BaNaP (space group P-62m) by r2SCAN and r2SCAN+rVV10 (remark: signs depend on the cell's orientation) -> Pockels coefficient (r11) -6.08 pm/V
Ba2Te2O5 (space group Pm) by r²SCAN (remark: signs depend on the cell's orientation) -> Pockels coefficient (r23) -1.04 pm/V, Pockels coefficient (r42) 0.91 pm/V, Pockels coefficient (r13) 0.82 pm/V, Pockels coefficient (r53) -0.79 pm/V, Pockels coefficient (r33) 0.64 pm/V, Pockels coefficient (r62) -0.42 pm/V
potassium nitrite (KNO2) (space group Cm) by r²SCAN (remark: signs depend on the cell's orientation) -> Pockels coefficient (r42) 1.67 pm/V, Pockels coefficient (r21) -1.64 pm/V, Pockels coefficient (r62) 1.22 pm/V, Pockels coefficient (r11) -0.73 pm/V, Pockels coefficient (r13) 0.71 pm/V, Pockels coefficient (r23) -0.70 pm/V
Ba4BiPO (space group I4mm) by r2SCAN and r2SCAN+rVV10 (remark: signs depend on the cell's orientation) -> Pockels coefficient (r33) -5.10 pm/V, Pockels coefficient (r51) 4.61 pm/V, Pockels coefficient (r13) 3.61 pm/V